First-principles data

formula; space group; system; method; result
Sr2Cu5Zn5; Pmmm; -; r2SCAN; "mean Bader basin volume (Sr) 18.2 Å³; mean Bader basin volume (Cu) 16.1 Å³; mean Bader basin volume (Zn) 17.3 Å³"
InTeBr; P21/c; -; r2SCAN+rVV10; "bulk over shear modulus 2.00; longitudinal sound speed 2.39 km/s; transverse sound speed 1.31 km/s; mean sound speed 1.46 km/s; Debye temperature 133 K; minimum lattice thermal conductivity 0.26 W/(m K)"
Mg2Pd3Ga; P-3m1; on the lattice of Mg2Pd3Sn; PBEsol; resistivity times mean free path, ρλ (along c) 9.602 10⁻¹⁶ Ω m²
orthorhombic BrCeO2Sr; Cmc21; -; HSE06; sizes of the largest moments within atomic spheres (Ce) 0.92 μB
tetragonal AgHf2Pd9; P4/mmm; -; r2SCAN; "plasma frequency 3.87 eV; rms Fermi velocity 4.73 ×10⁵ m/s; resistivity times mean free path 18.8 ×10⁻¹⁶ Ω m²; lowest plasma frequency 1.98 eV; highest plasma frequency 4.53 eV; resistivity times mean free path along best axis 14.3 ×10⁻¹⁶ Ω m²"
hexagonal zinc oxide (ZnO); P63mc; -; r2SCAN; "electron Frohlich coupling 0.713; electron polaron binding 50 meV; electron polaron mass 0.22 m_e; hole Frohlich coupling 2.11; hole polaron binding 151 meV; hole polaron mass 2.9 m_e"
hexagonal ordered Ti2In0.5Al0.5C; P-6m2; -; r2SCAN; formation energy -0.79 eV per atom
tetragonal AcGaO4Sr; I4mm; -; PBEsol; electron effective mass 0.54 electron masses